Computed values

NaAg$_{2}$AlF$_{6}$ (No. 225) | r2SCAN | electron effective mass: 0.49 m0
Hf4C2As (Cmcm) | r2SCAN | avg. Im ε$_{inter}$ for λ from 800 to 2500 nm: 31